DFT results

Crystal; Space group; Case; Method; Remark; Result; measured
72.6HfO₂-27.4Sc₂O₃ glass (mol%); -; -; r2SCAN+rVV10; a learned potential made the glass; "S_vib at T = 300 K 2.31 k_B per atom; E_ZPE 68.1 meV/atom"; -
Ca₂O₇V₂; No. 12; -; PET-OMAD-S (machine-learned potential); -; "lowest optical phonon frequency at Γ (imaginary shown as negative) 112.1 1/cm; direction-averaged CLTE at 300 K 4.509 ppm/K; heat-capacity-weighted average of the mode Grüneisen parameters at 300 K 0.462; constant-pressure heat capacity at 300 K 207.6 J/(mol K); 298.15 K entropy 229.6 J/(mol K)"; Ca2O7V2 (P-1): heat capacity = 213.9 J/(mol K) (298 K), standard entropy = 220.5 J/(mol K) (298 K)
Pt2NiCu5; R3m; (11-20) surface, 3.9 Å film; PBEsol+DMFT; -; linear specific heat coefficient γ 23.064 mJ/(mol K²); -
ScTi3N4; Cmmm; -; r2SCAN meta-GGA; -; "energy above the ground-state hull 11 meV/atom; cohesion energy 6.65 eV atom⁻¹; D(EF) 0.38 per eV per atom; Sommerfeld parameter γ from the bare DOS at EF 7.12 mJ/(mol K²); ρ 5.14 g/cm^3"; -